Simulation summary

| formula | symmetry | case | measured | functional | remark | magnetic ions' share of the states at the poorer edge of the gap by DMFT, taken as 0 if there is no gap or a wide band sets it [%] | electronic heat capacity coefficient by DMFT [mJ/(mol K²)] |
|---|---|---|---|---|---|---|---|
| Mg2Fe5Cu2CdAl6 | P4/mmm | double counting: fixed, bands: pbesol, kelvin: 600 | - | PBEsol+DMFT at 600 K with a fixed double counting | - | 0.00 | 80 |
| Ni2Pd3 | I4/mmm | - | - | r²SCAN+DMFT at 600 K with a fixed double counting | - | 0.00 | 59.0 |
| Ni3Pd5 | P4/mmm | - | - | r²SCAN+DMFT at 600 K with a fixed double counting | - | 0.00 | 88.8 |
| Ni5Si | Cmmm | - | - | r²SCAN+DMFT at 600 K with a fixed double counting | - | 0.00 | 23.4 |
| Ho6CoPb2 | P-62m | - | - | r²SCAN+DMFT at 600 K with a fixed double counting | 4f levels left out | 0.00 | 19.53 |
| Ti6InSb | Pm-3 | - | - | r²SCAN+DMFT at 600 K with a fixed double counting | - | 0.00 | 37.36 |
| ScTi2N3 | P-3m1 | double counting: fixed, bands: r2scan, kelvin: 600 | - | r²SCAN+DMFT at 600 K with a fixed double counting | - | 0.00 | 5.46 |
| Pd2Si | P-62m | - | Sommerfeld coefficient 1.659 mJ/(mol K²) (low-temperature specific heat) | PBEsol+DMFT at 600 K with a fixed double counting | - | 0.00 | 1.317 |